Computed values

Ag2ZnNiF6 (space group P-1)
functional: r2SCAN+U
antiferromagnetic-to-paramagnetic transition temperature: 3.2 K
mean-field ordering temperature: 5.3 K
paramagnetic Curie temperature θp: -11 K
magnon band width: 2.1 meV
largest spin-wave velocity: 1.3 km s⁻¹
smallest spin wave velocity: 0.45 km s⁻¹

Sr5Ag2Zn (space group I4/mcm), (110) facet, outermost layer 2 Sr, subsurface Sr2Zn2
functional: r2SCAN
work function: 2.74 eV

TaPd6Cu (space group P4/mmm)
functional: r2SCAN
bare Drude plasma energy: 4.22 eV
fraction of incident sunlight absorbed by an opaque specimen: 39 %
visible light transmission (VLT) through a 10 nm film: 11 %
width of the hyperbolic region: 0.00 eV
mean ε2 over 800–2500 nm (interband only, no Drude term): 31

Sr2InTaO6 (space group C2/m), interstitial H, in the growth that favours it most
functional: r2SCAN with HSE06 band edges
remark: further charges may be stable
formation energy (EF = Eg/2): 1.01 eV

L12 TiPt3 (space group Pm-3m), Mn substituting for Pt, 1 in 24
functional: HSE06
remark: doubtful
total spin moment ms of the cell: 2.336 Bohr magnetons

Fe3Co2Pt (space group P-3m1)
functional: r2SCAN
formation energy per atom: -0.20 eV/atom

Zr2Co2In (space group Cmmm)
functional: r2SCAN
elastic constant C11: 148 GPa
elastic constant C12: 87.5 GPa
elastic constant C13: 103 GPa
elastic constant C22: 211 GPa
elastic constant C23: 57.2 GPa
elastic constant C33: 182 GPa

AuP (space group Imma), holes
functional: r2SCAN + spin-orbit coupling
remark: The undoped crystal's own electrons and holes change the coefficient by 10 μV/K or more up to 10¹⁸ per cm³ at 600 K and up to 10¹⁹ at 900 K, and the second set's often at heavier doping and lower temperature too. Those values hang on the gap, and on giving electrons and holes the same relaxation time. r2SCAN usually makes a gap too narrow. HSE06 gives these bands a gap of 1.19 eV
Seebeck coefficient at 600 K and a carrier concentration of 1e+18 cm⁻³: 717 uV/K
Seebeck coefficient at 600 K and a carrier concentration of 1e+19 cm⁻³: 530 uV/K
Seebeck coefficient at 600 K and a carrier concentration of 1e+20 cm⁻³: 332 uV/K
Seebeck coefficient at 600 K and a carrier concentration of 1e+21 cm⁻³: 138 uV/K